Calculated properties

According to EV93, the (110) facet of Sc₄O [Cmce, #64] (film thickness 5.6 Å) has a density of states within about 0.2 eV of the Fermi level of 1.693 states/eV per atom. At the r²SCAN level, the (202̄1) facet of La₃Cu₂In₃ [P6̄2m, #189] shows a surface energy of 0.9 J/m². At the LAK level, zinc-blende GaN [F-43m] (+3% biaxial strain in the (110) plane, other dimensions held) shows an energy relative to the unstrained cell of 27.29 meV/atom and a mean in-plane stress, positive in tension of 12.40 GPa. At the r2SCAN+rVV10 level, a BaZrO₃(100)/Ba₂BiSbO₆(011̄2) stack, lattice match 3 shows a shortest distance across of 2.00 Å. According to r2SCAN+rVV10, SnGeSe4 [P-42c] has an energy above hull of 39 meV/atom, a cohesive energy of 3.39 eV/atom, a density of 4.93 g/cm³ and a formation energy with spin-orbit coupling of -0.332 eV/atom. At the r2SCAN+U level, RbNiRhF₆ [P312, #149] shows an other spins edge below the valence band top of 0.01 eV and an other spins edge above the conduction band bottom of 0.00 eV. At the HSE06 level, the (100) facet of Ag₄Al₅ [P1̄, #2] (film thickness 4.0 Å) shows a work function of 4.2 eV. At the r²SCAN level, Ce2Co7B3 [P6/mmm] shows a mean Bader basin volume (Ce) of 17.3 Å³, a mean Bader basin volume (Co) of 11.6 Å³ and a mean Bader basin volume (B) of 8.1 Å³. According to r2SCAN+rVV10, the (101̄2) facet of CaZn₂Sb₂ [P3̄m1, #164] (outermost layer Sb, subsurface Zn) has an outer atoms move out from slab middle (Sb) of 0.17 Å. At the TASK level, Sc₂MnTeO₈ [Cmmm, #65] (FM spin arrangement) shows an onset of strong absorption (10 per μm) of 2.847 eV, a reflectance at 589 nm of 16.83 %, a refractive index at 589 nm of 2.365, an extinction coefficient at 589 nm of 0.228, a refractive index at 193 nm of 1.924 and an extinction coefficient at 193 nm of 0.611. According to r2SCAN+U, Ca3LaTaV2WO12 [P21] has a largest atomic moment of 2.02 μB, a magnetisation of 0.00 T and a lead of parallel spins over the best other order of -17 meV per magnetic atom. At the r²SCAN level, BaNiRhSn₂ [I4̄m2, #119] shows a mean interband ε2 from 800 to 2500 nm of 18. According to r²SCAN, Zr5Au4In [P4/mmm] has an interband ε2 (0.5 eV) of 72, an interband ε2 (0.75 eV) of 47, an interband ε2 (1 eV) of 32, an interband ε2 (1.25 eV) of 22, an interband ε2 (1.5 eV) of 14 and an interband ε2 (2 eV) of 11. At the r2SCAN+rVV10 level, F-43m ZnS(100) on P4/nmm SnO(001) shows a work of separation of 0.56 J/m², a shortest distance across of 2.87 Å and an interface dipole of 1.03 eV. According to PBEsol, CoPtNi₂Al₄ [I4/mmm, #139] has a lattice constant a of 5.878 Å and a lattice constant c of 5.742 Å. According to r2SCAN+rVV10 shifted to the HSE06 gap, Th2NBr3 [C2/m] has a calculated onset above band gap of 0.08 eV, an onset of direct absorption at 10 per μm of 0.94 eV, a direct absorption at 589 nm of 17 per μm and an efficiency of an ideal solar cell 0.5 μm thick by direct absorption of 23.3 %. At the r²SCAN level, LaEuZr2O7 [Imma] shows an other spins edge below the valence band top of 0.37 eV and an other spins edge above the conduction band bottom of 3.32 eV. According to PBEsol, Va_Ba⁰ in BaYPt₂P₂ [P3̄m1, #164] (24-site supercell) has a density of states within about 0.4 eV of the Fermi level of 0.544 states/eV per atom. At the PBEsol level, ScCo₂Tl [Pmma, #51] shows a formation energy of -0.2 eV per atom. At the r²SCAN level, BaPd₆Ga₄ [P6̄m2, #187] (remark: metallic, and in good metals electrons carry most of the heat) shows a bulk over shear modulus of 3.09, a longitudinal sound speed of 4.32 km/s, a transverse sound speed of 2.05 km/s, a mean sound speed of 2.31 km/s, a Debye temperature of 266 K and a minimum lattice thermal conductivity of 0.70 W/(m K). According to r²SCAN, Cr₂ZnN [R3m, #160] has a magnetic moment of 0.0 μB per atom. At the the Boltzmann equation for a metal (on r2SCAN's electron-phonon coupling, with PBEsol's spin-orbit correction) level, Hf₆CoSb₂ [P6̄2m, #189] shows a mean free path of electrons at 300 K in r2SCAN, with any correction for spin-orbit coupling of 3.3 nm, a phonon-limited resistivity at 300 K in r2SCAN, with any correction for spin-orbit coupling of 61.17 μΩ cm, a resistivity at 300 K of a square wire 8 nm wide in r2SCAN, with any correction for spin-orbit coupling of 28.5 μΩ cm, a Drude lifetime of the electrons at 300 K of 7.39 fs, a ratio of the highest to the lowest resistivity by direction in r2SCAN, with any correction for spin-orbit coupling of 7.60 and a phonon-limited resistivity at 300 K along the best direction in r2SCAN, with any correction for spin-orbit coupling of 25.76 μΩ cm. According to r2SCAN+rVV10, C₅H₁₁IN₂OS [P1̄, #2] has a density of 1.99 g/cm³. At the HSE06 + spin-orbit coupling level, electrons in Mg2ZnN2 [I4/mmm] shows a Seebeck coefficient at 300 K (doping 1e+18 per cm³) of -508 μV/K, a Seebeck coefficient at 300 K (doping 1e+19 per cm³) of -312 μV/K, a Seebeck coefficient at 300 K (doping 1e+20 per cm³) of -135 μV/K and a Seebeck coefficient at 300 K (doping 1e+21 per cm³) of -37 μV/K. According to r2SCAN+rVV10, Cs₂SrGeCl₆ [Fm3̄m, #225] has a distance to the next valence band of 1.47 eV. At the r2SCAN+rVV10 level, C6H6Cl2HgN2O [P-1] shows a mean Bader basin volume (Hg) of 20.5 Å³, a mean Bader basin volume (C) of 10.1 Å³, a mean Bader basin volume (O) of 16.5 Å³, a mean Bader basin volume (N) of 12.5 Å³, a mean Bader basin volume (H) of 5.2 Å³ and a mean Bader basin volume (Cl) of 30.2 Å³. According to r²SCAN, Ac₃Ga₂RhO₉ [P3̄m1, #164] has a r2SCAN gap without the coupling of 1.72 eV. At the r²SCAN level, Na₄YSc₃Se₈ [R3̄m, #166] shows an electron mass (in the ab plane) of 0.70 m_e and an electron mass (along c) of 1.3 m_e. According to SevenNet-l3i5 (machine-learned potential), Pt₃Pd₂ [P3̄m1, #164] has a lowest optical phonon at the zone centre (negative if imaginary) of 41.07 cm⁻¹. At the r2SCAN+rVV10 level, K3Ag2CeBr9 [P-3m1] shows a nearest neighbours (Ag–Br) of 2.72 Å, a nearest neighbours (Ce–Br) of 2.78 Å and a nearest neighbours (K–Br) of 3.33 Å. According to r2SCAN+rVV10, a Cu₃Ge(001)/ThOS(001) stack has a shortest distance across of 2.25 Å and an interface dipole of -0.17 eV. According to r²SCAN, PdAu3In3Sn3 [P3m1] has a field gradient Vzz (Pd) of -3.80 ×10²¹ V/m², a field gradient's asymmetry (Pd) of 0.00, a quadrupole coupling size (Pd) of 60.6 MHz and a highest NQR line (Pd) of 18.2 MHz.